DFT results

BiBaPoTe2 (space group P4/nmm, tetragonal) | r2SCAN+rVV10 | unit-cell volume (Z = 2) 367.6 Å³
V2CGe (space group R-3m, rhombohedral) | r2SCAN+SOC | unit-cell volume (hexagonal axes) 144.1 Å³ | number of formula units Z 3 | volume per atom 12.01 Å³
ScP5 (space group P21/m, monoclinic) | r2SCAN+rVV10 | unit-cell volume (12 atoms) 222.1 Å³ | volume per atom 18.51 Å³
PaCo2Ga (space group Fm-3m) | r2SCAN | unit-cell volume (16 atoms) 253.1 Å³
Zr3S2Te3Se (space group P1, triclinic) | r2SCAN+D3(BJ) | unit-cell volume (Z = 1) 250.9 Å³
2H-TaLiS2 | r2SCAN+rVV10 | unit-cell volume (Z = 2) 123.9 Å³
cotunnite-type SnCl2 | LDA | unit-cell volume (12 atoms) 290.1 Å³
Zr4Ti3HfN2 (space group Fmmm, orthorhombic) | PBEsol | unit-cell volume 657.2 Å³ | number of formula units Z 4